Simulation summary

Calculations on electrons as charge carriers in LiSrB3S6 [Cc] with HSE06 + spin-orbit coupling yield a Seebeck coefficient at 600 K (doping 1e+18 per cm³) of -740 μV/K, a Seebeck coefficient at 600 K (doping 1e+19 per cm³) of -541 μV/K, a Seebeck coefficient at 600 K (doping 1e+20 per cm³) of -342 μV/K and a Seebeck coefficient at 600 K (doping 1e+21 per cm³) of -141 μV/K.
With r²SCAN+rVV10, we obtain for SbCl2F5 [P-1] an electrons per atom (filled shells, F 2p) of 5.6 and a band centre from the valence band top (filled shells, F 2p) of -4.88 eV.
With HSE06 + spin-orbit coupling, we obtain for p-type conduction in Na2Ga2GeS6 [Fdd2] a Seebeck coefficient at 600 K (doping 1e+18 per cm³) of 709 μV/K, a Seebeck coefficient at 600 K (doping 1e+19 per cm³) of 512 μV/K, a Seebeck coefficient at 600 K (doping 1e+20 per cm³) of 319 μV/K and a Seebeck coefficient at 600 K (doping 1e+21 per cm³) of 153 μV/K.
With HSE06, we obtain for Ba3As2S8 [P21/c] a theoretical least direct gap of 2.58 eV and a theoretical band gap with spin-orbit coupling of 2.58 eV.
With r2SCAN, we obtain for Zn5SeS4 [I-4m2] (remark: signs depend on the cell's orientation) a piezoelectric stress coefficient (e15) of -0.10 C/m² and a piezoelectric stress coefficient (e31) of -0.10 C/m².
Calculations on Na on Ca's site in cubic perovskite CsCaF3 [Pm-3m] with r²SCAN with HSE06 band edges (remark: further charges may be stable) yield an emission width at 300 K (electron capture at charge 0) of 1.00 eV.
Calculations on C28H24CoN18 [P-1] with r²SCAN+rVV10 yield an energy above hull of 241 meV/atom, a cohesive energy of 5.06 eV/atom and a density of 1.60 g/cm³.
Calculations on ScTaO4 [I41/a] with r2SCAN yield a lowest optical phonon at the zone centre (negative if imaginary) of 76.93 cm⁻¹, a mean electronic relative permittivity of 4.911, a long-wavelength refractive index (mean over directions) of 2.216 and a birefringence (extraordinary less ordinary index) of -0.106.
With r2SCAN, we obtain for a manganese substitutional on magnesium (Mn_Mg) in intermetallic MgCu2 [P63/mmc] (1 in every 12 substituted) a lattice constant a of 4.917 Å, a lattice constant c of 7.992 Å, a mean distance from the doped site to its 16 nearest neighbours of 2.890 Å and a change in volume per atom of -0.599 %.
With r2SCAN, we obtain for nickel rhodium tantalum oxide (NiRhTaO6) [P42nm] a Neel temperature of 271 K, a mean field temperature of 350 K, a magnon bandwidth of 157 meV, a fastest magnon speed of 33 km/s and a slowest magnon speed of 24 km/s.
With PBEsol, we obtain for tungsten chromium boride (W3CrB4) [Imm2] a volume of 9.8 Å³ per atom.
Calculations on intermetallic Fe4Ni15Zn [P4/mmm] with r²SCAN + spin-orbit coupling yield a magnetic anisotropy constant of -0.21 MJ/m³, a magnetic anisotropy energy of -0.015 meV per magnetic atom and a spin magnetisation of 1.20 T.